Simulation summary

We ran r²SCAN on CuZnGa3 (C2/m) and found that its interband ε2 (0.5 eV) is 126, its interband ε2 (0.75 eV) is 80, its interband ε2 (1 eV) is 58, its interband ε2 (1.25 eV) is 39, its interband ε2 (1.5 eV) is 31 and its interband ε2 (2 eV) is 23.
We ran r²SCAN on Sc5MgNi6 (Immm) and found that its interband ε2 (0.5 eV) is 74, its interband ε2 (0.75 eV) is 28, its interband ε2 (1 eV) is 13, its interband ε2 (1.25 eV) is 9.2, its interband ε2 (1.5 eV) is 7.6 and its interband ε2 (2 eV) is 7.0.
We ran r²SCAN on AlTa4C3 (P63/mmc, no. 194) and found that its interband ε2 (0.5 eV) is 58, its interband ε2 (0.75 eV) is 68, its interband ε2 (1 eV) is 34, its interband ε2 (1.25 eV) is 28, its interband ε2 (1.5 eV) is 26 and its interband ε2 (2 eV) is 17.
We ran r²SCAN on CrNiIr2 (I4/mmm) and found that its interband ε2 (0.5 eV) is 114, its interband ε2 (0.75 eV) is 65, its interband ε2 (1 eV) is 56, its interband ε2 (1.25 eV) is 49, its interband ε2 (1.5 eV) is 44 and its interband ε2 (2 eV) is 32.
When Pd3RhSb2 (Ibam, no. 72) is calculated with r²SCAN, the interband ε2 (0.5 eV) is 31, the interband ε2 (0.75 eV) is 21, the interband ε2 (1 eV) is 34, the interband ε2 (1.25 eV) is 54, the interband ε2 (1.5 eV) is 29 and the interband ε2 (2 eV) is 18.
When Sr2Ag5Ga5 (Pmmm) is calculated with r²SCAN, the interband ε2 (0.5 eV) is 66, the interband ε2 (0.75 eV) is 45, the interband ε2 (1 eV) is 26, the interband ε2 (1.25 eV) is 24, the interband ε2 (1.5 eV) is 20 and the interband ε2 (2 eV) is 15.
We ran r²SCAN on TaAlGe (C2/c) and found that its interband ε2 (0.5 eV) is 29, its interband ε2 (0.75 eV) is 22, its interband ε2 (1 eV) is 19, its interband ε2 (1.25 eV) is 21, its interband ε2 (1.5 eV) is 22 and its interband ε2 (2 eV) is 20.
We ran r²SCAN on Y2Sr2Ge2O (I4/mmm, no. 139) and found that its interband ε2 (0.5 eV) is 15, its interband ε2 (0.75 eV) is 11, its interband ε2 (1 eV) is 9.8, its interband ε2 (1.25 eV) is 11, its interband ε2 (1.5 eV) is 10 and its interband ε2 (2 eV) is 11.
When Ta3SnS8 (P63mc, no. 186) is calculated with r²SCAN, the interband ε2 (3 eV) is 6.8 and the interband ε2 (5 eV) is 5.3.
When NiRhPt2 (P4/mmm) is calculated with r²SCAN, the interband ε2 (0.5 eV) is 114, the interband ε2 (0.75 eV) is 83, the interband ε2 (1 eV) is 56, the interband ε2 (1.25 eV) is 44, the interband ε2 (1.5 eV) is 37 and the interband ε2 (2 eV) is 24.
When Cr8Ta3Ti (R3m, no. 160) is calculated with r²SCAN, the interband ε2 (0.5 eV) is 39, the interband ε2 (0.75 eV) is 25, the interband ε2 (1 eV) is 22, the interband ε2 (1.25 eV) is 31, the interband ε2 (1.5 eV) is 39 and the interband ε2 (2 eV) is 50.
We ran r²SCAN on Ni5Mn (Cmmm, no. 65) and found that its interband ε2 (3 eV) is 15 and its interband ε2 (5 eV) is 5.9.
We ran r²SCAN on LaMgN3 (P-1) and found that its interband ε2 (0.5 eV) is 23, its interband ε2 (0.75 eV) is 16, its interband ε2 (1 eV) is 9.2, its interband ε2 (1.25 eV) is 4.1, its interband ε2 (1.5 eV) is 2.7 and its interband ε2 (2 eV) is 1.4.
When BiSnAs (C2/m, no. 12) is calculated with r2SCAN+rVV10, the interband ε2 (3 eV) is 20 and the interband ε2 (5 eV) is 8.2.
We ran r²SCAN on Al2ZnFe (P4/mmm, no. 123) and found that its interband ε2 (3 eV) is 19 and its interband ε2 (5 eV) is 14.
When Al2Cu2Ni2TiHf (P-4m2, no. 115) is calculated with r²SCAN, the interband ε2 (0.5 eV) is 13, the interband ε2 (0.75 eV) is 44, the interband ε2 (1 eV) is 45, the interband ε2 (1.25 eV) is 32, the interband ε2 (1.5 eV) is 22 and the interband ε2 (2 eV) is 12.